Simulation summary

AgMgTi4Zr6 (I4/mmm, #139) by r2SCAN+rVV10 → unit cell volume 488.2 Å³, number of formula units Z 2
GeRu3 (Pm-3m, #221) by DFT (PBEsol) → unit cell volume 54.47 Å³, number of formula units Z 1
AgIr8 (I4/mmm, #139) by SevenNet-0 (machine-learned potential) (remark: doubtful: it relaxed to a cell whose proportions differ from the given one's by over 8%) → unit cell volume 269.8 Å³, number of atoms in the cell 18
C36 Co2Ti by EAM (force field) → unit cell volume (Z = 8) 314.4 Å³
orthorhombic S2Si (Ibam, #72) by DFT (LDA) (remark: doubtful: it relaxed to a cell whose proportions differ from the given one's by over 8%) → unit cell volume (Z = 4) 270.4 Å³
W by vdW-DF-cx → unit cell volume (2 atoms) 31.77 Å³
AlCu2GaO4 (C2/m, #12) by PBE+U → unit cell volume (16 atoms) 175.1 Å³
K2GaAlTe4 (I-42m) by r2SCAN+rVV10 → unit cell volume 568.8 Å³, number of formula units Z 2
Ra2SSe (R-3m, #166) by r2SCAN+rVV10 → unit cell volume (hexagonal axes, 12 atoms) 449.9 Å³
TaW3Si8 (I4/mmm) by MACE-MPA-0 (machine-learned potential) → unit cell volume (Z = 2) 328.0 Å³
BaO12Sr3Zr4 (Pm, #6) by SevenNet-l3i5 (machine-learned potential) → unit cell volume 292.3 Å³, number of formula units Z 1
F4In2V (I4/mmm, #139) by DFT (PBEsol) → unit cell volume (Z = 2) 239.3 Å³